Q: What does r2SCAN meta-GGA give for trigonal MgRhF6 (P312)?
A: The E_f is -2.5 eV/atom.

Task: estimate the r2SCAN meta-GGA result for orthorhombic CsMnN2 (Cmce).
Answer: E_f -0.4 eV/atom

Q: What does r2SCAN meta-GGA give for tetragonal Ni2Zn5 (P4/mbm)?
A: The E_f is -0.2 eV/atom.

Q: What does r2SCAN meta-GGA give for hexagonal PdPtAg2 (P6_3/mmc)?
A: The E_f is -0.1 eV/atom.

Q: What does MACE-MPA-0 (machine-learned potential) give for Nb6C2ON3 (Cm) (remark: doubtful: it relaxed to a cell whose proportions differ from the given one's by over 8%)?
A: The E_f is -0.8 eV/atom.

Q: What does r2SCAN+rVV10 give for orthorhombic CsBiHg2S4 (I222)?
A: The E_f is -0.5 eV/atom.

Q: What does r2SCAN meta-GGA give for orthorhombic Sc3ZnN (Cmcm)?
A: The E_f is -1.0 eV/atom.

Q: What does r2SCAN meta-GGA give for hexagonal ScHTe (P-6m2)?
A: The E_f is -1.1 eV/atom.

Q: What does r2SCAN meta-GGA give for ScSbO3 (R3m)?
A: The E_f is -2.6 eV/atom.

Task: estimate the r2SCAN meta-GGA result for monoclinic Li4ZnNpO6 (C2).
Answer: E_f -2.4 eV/atom

Task: estimate the r2SCAN meta-GGA result for NbGaO2 (R-3m).
Answer: E_f -1.9 eV/atom

Task: estimate the r2SCAN meta-GGA result for orthorhombic TiGeRuO6 (Pmn2_1).
Answer: E_f -2.1 eV/atom

Q: What does r2SCAN meta-GGA give for CaCoAuSiGe (Imm2) (3 + 3 superlattice) (remark: doubtful)?
A: The E_f is -0.4 eV/atom.

Q: What does r2SCAN+rVV10 give for monoclinic Tl3HoSb2Se6 (C2/m)?
A: The E_f is -0.8 eV/atom.

Q: What does r2SCAN meta-GGA give for tetragonal ZrRu2Sb (P4/mmm)?
A: The E_f is -0.5 eV/atom.

Task: estimate the r2SCAN meta-GGA result for cubic La4CuGa12 (Im-3m).
Answer: E_f -0.5 eV/atom

Q: What does DFT (PBEsol) give for orthorhombic MgCd3S3Te (Pmn2_1)?
A: The E_f is -0.7 eV/atom.

Task: estimate the DFT (PBEsol) result for trigonal Na3IF2 (P-3m1).
Answer: E_f -2.1 eV/atom

Task: estimate the r2SCANh result for Cu2MnF6 (C2/m).
Answer: E_f -2.2 eV/atom

Task: estimate the HSE06 hybrid DFT result for tetragonal YZrAs (P4/nmm) (remark: doubtful: it includes the strain energy of another functional's geometry).
Answer: E_f -1.2 eV/atom

Q: What does r2SCAN+U+rVV10 give for VSbO4Se (P21)?
A: The E_f is -1.7 eV/atom.

When MnSe (cubic, Fm-3m) is measured, the formation enthalpy is -155.6 kJ/mol (298 K).
Task: estimate the r2SCAN+rVV10 result for tetragonal MnSe (P4/nmm).
Answer: E_f -0.9 eV/atom

Measurements on NaClO3 (P213) find a formation enthalpy of -365 kJ/mol (298 K).
Task: estimate the HSE06+D3 result for cubic NaClO3.
Answer: E_f -0.7 eV/atom

Task: estimate the DFT (PBEsol) result for Nb6TiPt (Pm-3).
Answer: E_f -0.2 eV/atom

Q: What does revPBE give for monoclinic Pb7Bi4Se13 (C2/m)?
A: The E_f is -0.5 eV/atom.

Q: What does r2SCAN meta-GGA give for monoclinic Rb2SrCeO4 (P2/m)?
A: The E_f is -2.7 eV/atom.

Q: What does r2SCAN meta-GGA give for Sr2Pd4CuAs3 (P-4m2)?
A: The E_f is -0.8 eV/atom.

Task: estimate the r2SCAN meta-GGA result for Li4V3Mo5N12 (P321).
Answer: E_f -0.9 eV/atom

Task: estimate the r2SCAN meta-GGA result for tetragonal perovskite TiSnO3 (P4mm).
Answer: E_f -2.5 eV/atom

Q: What does MACE-MPA-0 (machine-learned potential) give for monoclinic Cu4CoSi2S7 (C2) (remark: not the ground state)?
A: The E_f is -0.4 eV/atom.

Task: estimate the r2SCAN meta-GGA result for monoclinic MnP4 (Cc).
Answer: E_f -0.3 eV/atom

Task: estimate the r2SCAN meta-GGA result for tetragonal GdAg2Si2 (I4/mmm).
Answer: E_f -0.4 eV/atom